Compound	Space group	Theory	Result
O$_6$Sn$_5$Zn	Cm	MACE-MPA-0 (machine-learned potential)	volume of the unit cell (Z = 2) 464.5 Å³; volume per atom 19.36 Å³
InAsSe	Pnma	optB86b-vdW	volume of the conventional unit cell (12 atoms) 320.2 Å³; volume per atom 26.68 Å³